Calculated properties

F<sub>3</sub>In [No. 221] by r2SCAN meta-GGA → conventional cell volume (Z = 1) 70.76 Å³
Ge<sub>2</sub>HfO<sub>8</sub>Ti [No. 2] by MACE-MPA-0+D3(BJ) (machine-learned potential) → volume of the unit cell 125.5 Å³, number of formula units Z 1, volume per atom 10.46 Å³
L12 Cu<sub>3</sub>Pd by DFT (PBEsol) → unit cell volume (4 atoms) 48.93 Å³
Hg2STe [R-3m] by MACE-MPA-0 (machine-learned potential) → unit cell volume (hexagonal axes) 309.3 Å³, number of formula units Z 3
CMg<sub>2</sub>O<sub>4</sub> [No. 227] by r2SCAN meta-GGA → unit cell volume (56 atoms) 451.4 Å³
MoN2 [Fd-3m] by r²SCAN+rVV10 → unit cell volume (24 atoms) 609.4 Å³
AlGa<sub>6</sub>InP<sub>8</sub> [No. 6] by CHGNet 0.3.0+D3(BJ) (machine-learned potential) → volume of the conventional unit cell 330.5 Å³, number of formula units Z 1
BiInPt<sub>5</sub> [No. 123] by r2SCAN meta-GGA → unit cell volume (7 atoms) 127.3 Å³
double perovskite Cs2NaScBr6 by PET-OMAD-S (machine-learned potential) → volume of the conventional unit cell (Z = 4) 1326 Å³
CoGa2O4 [Imma] by vdW-DF-cx → unit cell volume 286.7 Å³, number of atoms in the cell 28
Co<sub>5</sub>Ta<sub>4</sub> [No. 139] by r2SCAN meta-GGA → conventional cell volume 248.4 Å³, number of formula units Z 2
RbKGeF6 [P312] by PET-MAD-S 1.6 (machine-learned potential) → volume of the conventional unit cell (9 atoms) 172.6 Å³